Calculated properties

formula & symmetry & system & method & remark & result \\
\hline
BiCa & P4/mmm, No. 123 & (1 1 0) surface plane, d$_{slab}$ = 13.1 Å & WC & doubtful: it includes the strain energy of another functional's geometry & E$_{surf}$ 0.52 J m⁻² \\
ZnGaScO$_4$ & R3m, No. 160 & - & HSE06 & - & computed direct band gap 4.213 eV \\
AmNa$_3$F$_6$ & P2$_1$/c, No. 14 & - & r²SCAN & - & nearest-neighbour bond length d(Na–F) 2.20 Å; nearest-neighbour bond length d(Am–F) 2.26 Å \\
Ta2O5 & Cm & - & r²SCAN & - & 11 component of the elastic stiffness tensor in Voigt notation 298 GPa; 12 component of the elastic stiffness tensor in Voigt notation 106 GPa; 13 component of the elastic stiffness tensor in Voigt notation 82.2 GPa; 22 component of the elastic stiffness tensor in Voigt notation 256 GPa; 23 component of the elastic stiffness tensor in Voigt notation 66.4 GPa; 33 component of the elastic stiffness tensor in Voigt notation 291 GPa \\
Ga$_2$TeS$_2$ & Cc, No. 9 & missing Ga atom, at (0, 0.07, 0), Wyckoff 4a & r²SCAN+rVV10 with HSE06 band edges & further charges may be stable & (+1/0) CTL above the VBM 0.58 eV; (+1/0) CTL below the CBM 1.94 eV; (0/−1) CTL above the VBM 0.93 eV; (0/−1) CTL below the CBM 1.59 eV; (−1/−2) CTL above the VBM 1.51 eV; (−1/−2) CTL below the CBM 1.02 eV \\
Sn$_5$Co$_2$La$_4$ & C2/m, No. 12 & 119Sn Mössbauer resonance & r²SCAN & - & average Mössbauer isomer shift (IS) referenced to CaSnO$_3$ or SnO$_2$ 1.93 mm/s \\
amorphous Sn73Ga27 oxide & - & - & r²SCAN with HSE06's shift & a learned potential made the glass & RI at 633 nm 2.045 \\
K5OsO6 & C2/m & - & r²SCAN & - & maximum sphere-projected spin moment 0.40 μ_B \\
CdCu$_2$Zr & Fm$\bar{3}$m, No. 225 & - & r²SCAN & - & Zr 4d orbital occupancy per atom 3.6; occupied Zr 4d band centre relative to E$_F$ -2.05 eV; Cu 3d orbital occupancy per atom 9.7; occupied Cu 3d band centre relative to E$_F$ -3.19 eV; Cd 4d orbital occupancy per atom 9.9; occupied Cd 4d band centre relative to E$_F$ -8.91 eV \\
Cr$_8$Mn$_3$AgS$_{16}$ & R3m, No. 160 & (10$\bar{1}$1) surface plane, S (out of 3 S) termination above Cr, 3 S, S and Mn & r²SCAN & - & workfunction 5.85 eV \\
dinickel boride (Ni$_2$B) & P$\bar{1}$, No. 2 & - & r²SCAN & - & Ni 3d orbital occupancy per atom 8.8; occupied Ni 3d band centre relative to E$_F$ -2.21 eV; B 2p orbital occupancy per atom 2.8; occupied B 2p band centre relative to E$_F$ -5.10 eV \\
PtSc$_3$C$_4$ & Immm, No. 71 & - & r²SCAN & - & Sc 3d orbital occupancy per atom 1.8; occupied Sc 3d band centre relative to E$_F$ -3.37 eV; Pt 5d orbital occupancy per atom 8.5; occupied Pt 5d band centre relative to E$_F$ -5.04 eV; C 2p orbital occupancy per atom 3.4; occupied C 2p band centre relative to E$_F$ -4.88 eV \\